Calculated properties

r²SCAN gives NbPt$_2$Ta$_5$ (P$\bar{4}$m2, no. 115) a unit cell volume of 137.8 Å³, a number of formula units Z of 1 and a volume per atom of 17.23 Å³. r²SCAN predicts that Ga3RuHo (Pm-3m, cubic) has a unit cell volume of 256.9 Å³, a number of atoms in the cell of 15 and a volume per atom of 17.13 Å³. LDA predicts that GePtSiZr (Pmm2, no. 25) has a unit cell volume (Z = 2) of 131.5 Å³. HSE predicts that Au$_4$KNb$_2$S$_8$Tl (Pm, no. 6) has a unit cell volume of 451.6 Å³, a number of atoms in the cell of 16 and a volume per atom of 28.23 Å³. HSE predicts that PPt$_5$Sc (P4/mmm, no. 123) has a unit cell volume (7 atoms) of 107.8 Å³. r²SCAN gives Cu$_2$Ga$_3$InO$_6$ (C2/m, no. 12) a unit cell volume of 279.2 Å³, a number of atoms in the cell of 24 and a volume per atom of 11.63 Å³. r²SCAN gives FeBr$_2$ (ferrous bromide) (P$\bar{3}$m1, no. 164) a unit cell volume (Z = 1) of 79.44 Å³. r2SCAN+rVV10 predicts that AgSbSe (P-3m1) has a unit cell volume of 451.1 Å³ and a number of formula units Z of 6. LDA gives TiS$_2$ (titanium(IV) sulfide) (P4$_2$/mnm, no. 136) a unit cell volume (Z = 2) of 110.1 Å³. rSCAN gives fluorite-type Al$_2$Cu (Fm$\bar{3}$m, no. 225) a unit cell volume of 188.0 Å³, a number of atoms in the cell of 12 and a volume per atom of 15.66 Å³. SevenNet-l3i5 (machine-learned potential) gives Sn$_3$N$_4$ (tin(IV) nitride) (P31c, no. 159) a unit cell volume (Z = 4) of 490.8 Å³. MACE-MPA-0 (machine-learned potential) gives Ni$_3$Ta$_2$ (P4/nmm, no. 129) a unit cell volume (Z = 2) of 138.3 Å³ and a volume per atom of 13.83 Å³. r²SCAN gives RaSi6N8 (Imm2) a unit cell volume of 364.2 Å³ and a number of atoms in the cell of 30. r²SCAN gives AlGaSb2 (P-4m2) a unit cell volume of 116.9 Å³ and a number of atoms in the cell of 4. GGA-PBEsol predicts that brannerite-type zinc metavanadate (C2/m, no. 12) has a unit cell volume of 195.3 Å³ and a number of atoms in the cell of 18. r²SCAN gives Cu$_2$Li$_5$Si$_2$ (P$\bar{3}$m1, no. 164) a unit cell volume of 120.2 Å³ and a number of atoms in the cell of 9. PET-MAD-S 1.6 (machine-learned potential) predicts that As$_2$MgNa$_2$Zn (P$\bar{4}$m2, no. 115) has a unit cell volume of 127.2 Å³ and a number of formula units Z of 1. r²SCAN gives Cu$_4$La$_5$Zn (P4/mmm, no. 123) a unit cell volume of 247.1 Å³ and a number of atoms in the cell of 10. GGA-PBEsol predicts that AuCuSb2O2Se2 (P-4m2) has a unit cell volume of 134.1 Å³ and a number of formula units Z of 1. vdW-DF-C09 predicts that BaGe$_2$Ir$_2$La (P4mm, no. 99) has a unit cell volume (Z = 1) of 136.8 Å³. GGA-PBEsol gives ScZn$_6$Zr (P$\bar{6}$m2, no. 187) a unit cell volume of 125.5 Å³, a number of formula units Z of 1 and a volume per atom of 15.68 Å³. r²SCAN gives Al$_4$CaCuPtSr (Pm, no. 6) a unit cell volume (8 atoms) of 166.6 Å³ and a volume per atom of 20.83 Å³. GGA-PBEsol gives Ti4Ir (I4/m) a unit cell volume (Z = 2) of 155.2 Å³. r2SCAN+D4 predicts that SSe$_5$ (C2, no. 5) has a unit cell volume (Z = 2) of 325.7 Å³.